DFT results

BEEF-vdW run on In2Sb2S3Te3 (P2/m, #10) finished: cell volume V = 295.4 Å³, number of formula units Z = 1
SevenNet-0 (machine-learned potential) run on Li2TaNbS6 (R3, #146) finished: unit cell volume (hexagonal axes) = 619.6 Å³, number of formula units Z = 3